Within r2SCAN, YWO4Br (C2/m) (remark: elastically unstable) is found to have an elastic constant C46 of 5.9 GPa.

Within r2SCAN+rVV10, α-As2Te3 (C2/m) is found to have an elastic constant C46 of 5.7 GPa.

tetragonal Y5RhAg4 (P4/mmm) was studied in r2SCAN, where its imaginary dielectric function ε2 (interband only) at 0.5 eV equals 72, its imaginary dielectric function ε2 (interband only) at 0.75 eV equals 38, its imaginary dielectric function ε2 (interband only) at 1 eV equals 19, its imaginary dielectric function ε2 (interband only) at 1.25 eV equals 9.2, its imaginary dielectric function ε2 (interband only) at 1.5 eV equals 6.7 and its imaginary dielectric function ε2 (interband only) at 2 eV equals 6.3.

Within r2SCAN+rVV10, monoclinic HgCd2Se3 (Cc) (at a temperature of 300 K) is found to have a lattice thermal conductivity κL of 0.70 W/mK, a phonon thermal conductivity of the isotopically pure crystal of 0.71 W/mK, a lattice thermal conductivity κL for 100 nm grains of 0.57 W/mK, a lattice thermal diffusivity αL of 0.50 mm²/s, a CV/V of 1.40 MJ/(m³ K) and an anharmonic phonon line width in % of frequency (heat-capacity-weighted average) of 4.3.

Within r2SCAN+rVV10, triclinic PdSe2S4Cl2 (P-1) is found to have a hull distance of 34 meV per atom, an energy of cohesion of 2.99 eV per atom and a crystal density of 3.54 g/cm3.

Within r2SCAN+rVV10, monoclinic KSr3Br7 (C2/m) is found to have a dNN(Sr–Br) of 2.98 Å and a dNN(K–Br) of 3.25 Å.

cubic Mn2CrSi (Fm-3m) was studied in r2SCAN, where its electronic DOS at the Fermi energy equals 0.94 per eV per atom.

monoclinic CoPtAl5 (Cm) was studied in PBEsol, where its lowest zone-centre optic mode frequency (negative when imaginary) equals 66.04 cm⁻¹, its electron-phonon coupling strength λ equals 0.316 and its 300 K electron mean free path equals 9.823 nm.

tetragonal YMn2Ge2 (I4/mmm) was studied in r2SCAN, where its partial DOS of Y 4d states at EF per eV and Y atom equals 0.65, its partial DOS of Mn 3d states at EF per eV and Mn atom equals 0.57, its partial DOS of Ge 4s states at EF per eV and Ge atom equals 0.029 and its partial DOS of Ge 4p states at EF per eV and Ge atom equals 0.17.

tetragonal Y2CuZnAs2O2 (P-4m2) was studied in r2SCAN, where its bulk modulus B0 equals 86 GPa.

rhombohedral Cr2VMoO6 (R3) was studied in r2SCAN+U, where its 2p orbital population per O atom (occupied states) equals 5.0 and its centroid of the occupied O 2p PDOS (E_VBM = 0) equals -4.62 eV.

Within HSE06, the point defect Sr_Ag in 2H-AgAlO2 (remark: further charges may be stable) is found to have a charge-state transition level (+1/0) referenced to the VBM of 2.77 eV and a charge-state transition level (+1/0) under the CBM of 0.07 eV.

Within r2SCAN, Gd substituting for Nb in wolframite-type ScNbO4 (P2/c) (1 in 4) is found to have a total spin moment ms of the cell of 5 μB and a maximum spin magnetic moment on a single atom of 6.663 μB.

The (010) surface of Cu2SnS3 (Cc) (ending in S over 2 Cu) was studied in r2SCAN, where its work function Φ equals 5.6 eV.

Within HSE06 with spin–orbit coupling, a CdS0.375Se0.5625Te0.0625/Zn0.75Cd0.25Se0.25Te0.75 heterostructure on ZnTe(001) is found to have a conduction band lineup (second layer measured from the first layer) of 0.845 eV, a valence band lineup (first layer measured from the second layer) of -0.659 eV, a theoretical energy gap of the first layer of 1.43 eV and a theoretical energy gap of the second layer of 1.61 eV.

Within BLYP, hexagonal Mo5Ge3 (P63/mcm) is found to have a volume per atom of 16 Å³/atom.